Calculated properties

NbVCu₂Ge₄ (#99) by r²SCAN → states at the Fermi level per eV per atom of its element (Nb 4d) 0.52, states at the Fermi level per eV per atom of its element (V 3d) 0.88, states at the Fermi level per eV per atom of its element (Cu 3d) 0.035, states at the Fermi level per eV per atom of its element (Ge 4s) 0.010, states at the Fermi level per eV per atom of its element (Ge 4p) 0.066
ZrPd₃In₂ (#164) by r²SCAN → states at the Fermi level per eV per atom of its element (Zr 4d) 1.12, states at the Fermi level per eV per atom of its element (Pd 4d) 0.26, states at the Fermi level per eV per atom of its element (In 5s) 0.054, states at the Fermi level per eV per atom of its element (In 5p) 0.39
Mg₃ZnGa₂ (#65) by r²SCAN → states at the Fermi level per eV per atom of its element (Zn 3d) 0.008, states at the Fermi level per eV per atom of its element (Ga 4s) 0.076, states at the Fermi level per eV per atom of its element (Ga 4p) 0.47
Ba₂Zn₃ (#63) by r²SCAN → states at the Fermi level per eV per atom of its element (Ba 5d) 1.15, states at the Fermi level per eV per atom of its element (Zn 3d) 0.005
ThCd2Sn (P4/mmm) by r²SCAN → states at the Fermi level per eV per atom of its element (Th 6d) 0.78, states at the Fermi level per eV per atom of its element (Th 5f) 0.39, states at the Fermi level per eV per atom of its element (Cd 4d) 0.010, states at the Fermi level per eV per atom of its element (Sn 5s) 0.028, states at the Fermi level per eV per atom of its element (Sn 5p) 0.34
Fe3Co4 (R-3m) by r²SCAN → states at the Fermi level per eV per atom of its element (Fe 3d) 0.27, states at the Fermi level per eV per atom of its element (Co 3d) 0.45
Zr4MnNiP2 (Pm) by r²SCAN → states at the Fermi level per eV per atom of its element (Zr 4d) 0.62, states at the Fermi level per eV per atom of its element (Mn 3d) 0.44, states at the Fermi level per eV per atom of its element (Ni 3d) 0.30, states at the Fermi level per eV per atom of its element (P 3p) 0.081
La₃Ni₈Zn (#160) by r²SCAN → states at the Fermi level per eV per atom of its element (La 5d) 0.29, states at the Fermi level per eV per atom of its element (La 4f) 0.041, states at the Fermi level per eV per atom of its element (Ni 3d) 0.48, states at the Fermi level per eV per atom of its element (Zn 3d) 0.003
LaIrSn₂ (#71) by r²SCAN → states at the Fermi level per eV per atom of its element (La 5d) 0.46, states at the Fermi level per eV per atom of its element (La 4f) 0.066, states at the Fermi level per eV per atom of its element (Ir 5d) 0.37, states at the Fermi level per eV per atom of its element (Sn 5s) 0.027, states at the Fermi level per eV per atom of its element (Sn 5p) 0.24
La2TiPt4Ga3 (P-4m2) by r²SCAN → states at the Fermi level per eV per atom of its element (La 5d) 0.75, states at the Fermi level per eV per atom of its element (La 4f) 0.094, states at the Fermi level per eV per atom of its element (Ti 3d) 0.94, states at the Fermi level per eV per atom of its element (Pt 5d) 0.44, states at the Fermi level per eV per atom of its element (Ga 4s) 0.051, states at the Fermi level per eV per atom of its element (Ga 4p) 0.50
ScCo₅Al₄ (#123) by r²SCAN → states at the Fermi level per eV per atom of its element (Sc 3d) 0.25, states at the Fermi level per eV per atom of its element (Co 3d) 0.33, states at the Fermi level per eV per atom of its element (Al 3p) 0.11
Cu₅Si₂Se₇ (#5) by r²SCAN → states at the Fermi level per eV per atom of its element (Cu 3d) 0.55, states at the Fermi level per eV per atom of its element (Si 3p) 0.044, states at the Fermi level per eV per atom of its element (Se 4p) 0.47